Calculated properties

Within mBEEF, Ca5 Mg1 [#189] is found to have a volume of the conventional unit cell (6 atoms) of 243.0 Å³.
Ca2 F6 Mn1 [#136] was studied in r2SCAN+U, where its volume of the conventional unit cell (18 atoms) equals 268.4 Å³ and its volume per atom equals 14.91 Å³.
Mg4SnSi [P4/mmm] was studied in r2SCAN meta-GGA, where its volume of the conventional unit cell (6 atoms) equals 140.7 Å³.
Within PBE+U, KCr8O13 [R-3] is found to have a volume of the conventional unit cell (hexagonal axes) of 745.1 Å³ and a number of formula units Z of 3.
ScIrFeGa [F-43m] was studied in MACE-MPA-0 (machine-learned potential), where its volume of the conventional unit cell (16 atoms) equals 237.6 Å³.
Al1 Cu3 Pd4 [#139] was studied in r2SCAN meta-GGA, where its volume of the conventional unit cell (Z = 2) equals 213.3 Å³.
Within MACE-MPA-0 (machine-learned potential), Ge5 Si1 [#156] is found to have a volume of the conventional unit cell of 136.7 Å³, a number of formula units Z of 1 and a volume per atom of 22.79 Å³.
Within GGA-PBE, ordered Sn0.5Si0.5C [#115] is found to have a volume of the conventional unit cell of 52.70 Å³, a number of atoms in the cell of 4 and a volume per atom of 13.18 Å³.